hexagonal ScCuSi (P-62m, #189), (11-20) surface | r²SCAN | surface formation energy: 1.86 J/m^2
monoclinic Sr2TaN3 (C2/c, #15), strontium self-interstitial (Sr_{i}), at the allowed chemical potentials that minimize its formation energy | r2SCAN with HSE06 band edges (remark: further charges may be stable) | defect formation enthalpy with the Fermi energy at midgap: 1.93 eV
tetragonal scheelite BiVO4 | r²SCAN | Raman shift Δν̃ of the most intense peak: 825 cm^-1 | percentage contribution of the strongest mode to the total integrated Raman intensity: 43 | Raman scattering efficiency of the most intense mode: 2600 ×10⁻⁹ per cm per sr | total Raman efficiency S_tot: 6000 ×10⁻⁹ per cm per sr | average ion-clamped dielectric constant: 6.46
orthorhombic Tl2(HF2)F (Immm, #71) | r2SCAN+rVV10 | energy above the convex hull: 30 meV atom⁻¹ | cohesive energy: 3.44 eV atom⁻¹ | crystal density: 7.18 g cm⁻³ | energy of formation including the spin-orbit interaction: -1.764 eV atom⁻¹
triclinic Li2Ga2SeSTe2 (P1, #1) | PET-OMAD-S+D3(BJ) (machine-learned potential) | cell volume per atom: 23.8 Å3/atom
monoclinic Y7ScO12 (C2/c, #15), temperature: 300 K | r²SCAN | median MFP of heat-carrying phonons: 100 nm | median group speed of heat-conducting phonon modes: 3.4 km s⁻¹ | median τ_ph (heat carriers): 20 ps
monoclinic HfNb6Mo2 (C2/m, #12) | r²SCAN | plasma energy ħω_p: 5.48 eV | root-mean-square Fermi velocity: 4.33 ×10⁵ m/s | ρ·λ: 7.72 ×10⁻¹⁶ Ω m² | ħω_p,min: 4.67 eV | largest principal plasma frequency: 6.73 eV | ρλ product along the best axis: 5.03 ×10⁻¹⁶ Ω m²
hexagonal Sr3AuGa3Ge2 (P-62m, #189) | r²SCAN | per-atom electron population of the occupied Ge(4s) states: 1.6 | occupied Ge 4s band center relative to the Fermi level: -7.97 eV | per-atom electron population of the occupied Ge(4p) states: 3.4 | occupied Ge 4p band center relative to the Fermi level: -1.75 eV